Computed values

## MnO8S2Sr in #148, at T = 300 K
r2SCAN+U results
κL along a in a single 100 nm grain: 1.6 W/m·K
κL along b in a single 100 nm grain: 1.6 W/m·K
lattice thermal conductivity along the c axis within a single 100 nm grain: 1.4 W/m·K

## NV8 in #136, at T = 600 K
DFT (r2SCAN) results
remark: metallic, and in good metals electrons carry most of the heat; the lattice part leaves out scattering by electrons, so may be too high
κL along a in a single 100 nm grain: 10 W/m·K
κL along b in a single 100 nm grain: 10 W/m·K
lattice thermal conductivity along the c axis within a single 100 nm grain: 22 W/m·K

## F5Mn3O in #12, at T = 600 K
r2SCAN+U results
κL along a in a single 100 nm grain: 2.6 W/m·K
κL along b in a single 100 nm grain: 2.1 W/m·K
lattice thermal conductivity along the c axis within a single 100 nm grain: 2.2 W/m·K

## GeO12Pb2Se4 in #14, at T = 300 K
DFT (r2SCAN) results
κL along a in a single 100 nm grain: 1.2 W/m·K
κL along b in a single 100 nm grain: 0.97 W/m·K
lattice thermal conductivity along the c axis within a single 100 nm grain: 1.3 W/m·K

## Ba2SrCaTe4 in P2/m, at 300 K
r2SCAN+rVV10 results
κL along a in a single 100 nm grain: 2.8 W/m·K
κL along b in a single 100 nm grain: 3.1 W/m·K
lattice thermal conductivity along the c axis within a single 100 nm grain: 3.0 W/m·K

## RbV(SO4)2 in R-3, at 600 K
r2SCAN+U results
κL along a in a single 100 nm grain: 1.6 W/m·K
κL along b in a single 100 nm grain: 1.6 W/m·K
lattice thermal conductivity along the c axis within a single 100 nm grain: 0.66 W/m·K

## Sm2ReO5 in P4/n, at 600 K
DFT (r2SCAN) results
κL along a in a single 100 nm grain: 1.9 W/m·K
κL along b in a single 100 nm grain: 1.9 W/m·K
lattice thermal conductivity along the c axis within a single 100 nm grain: 1.9 W/m·K

## Ca3TeO6 in R-3, at 600 K
DFT (r2SCAN) results
κL along a in a single 100 nm grain: 3.4 W/m·K
κL along b in a single 100 nm grain: 3.4 W/m·K
lattice thermal conductivity along the c axis within a single 100 nm grain: 3.0 W/m·K

## As2P6Sr5 in #12, at T = 600 K
r2SCAN+rVV10 results
κL along a in a single 100 nm grain: 1.2 W/m·K
κL along b in a single 100 nm grain: 1.2 W/m·K
lattice thermal conductivity along the c axis within a single 100 nm grain: 1.2 W/m·K

## NaO4SiYb in #62, at T = 300 K
DFT (r2SCAN) results
κL along a in a single 100 nm grain: 2.9 W/m·K
κL along b in a single 100 nm grain: 4.3 W/m·K
lattice thermal conductivity along the c axis within a single 100 nm grain: 3.3 W/m·K

## fergusonite-type NdO4Ta, at T = 300 K
DFT (r2SCAN) results
κL along a in a single 100 nm grain: 3.7 W/m·K
κL along b in a single 100 nm grain: 2.6 W/m·K
lattice thermal conductivity along the c axis within a single 100 nm grain: 3.9 W/m·K

## InAl2N3 in Cmc21, at 600 K
DFT (r2SCAN) results
κL along a in a single 100 nm grain: 8.2 W/m·K
κL along b in a single 100 nm grain: 9.1 W/m·K
lattice thermal conductivity along the c axis within a single 100 nm grain: 12 W/m·K

## PdSe3Si in #12, at T = 300 K
r2SCAN+rVV10 results
κL along a in a single 100 nm grain: 0.65 W/m·K
κL along b in a single 100 nm grain: 16 W/m·K
lattice thermal conductivity along the c axis within a single 100 nm grain: 0.80 W/m·K

## BaGd2O5Zn in #62, at T = 600 K
DFT (r2SCAN) results
κL along a in a single 100 nm grain: 1.4 W/m·K
κL along b in a single 100 nm grain: 1.9 W/m·K
lattice thermal conductivity along the c axis within a single 100 nm grain: 1.4 W/m·K

## AsFeP in #14, at T = 300 K
DFT (r2SCAN) results
κL along a in a single 100 nm grain: 14 W/m·K
κL along b in a single 100 nm grain: 19 W/m·K
lattice thermal conductivity along the c axis within a single 100 nm grain: 17 W/m·K

## O6RhScSr3 in #167, at T = 300 K
DFT (r2SCAN) results
κL along a in a single 100 nm grain: 3.9 W/m·K
κL along b in a single 100 nm grain: 3.9 W/m·K
lattice thermal conductivity along the c axis within a single 100 nm grain: 7.8 W/m·K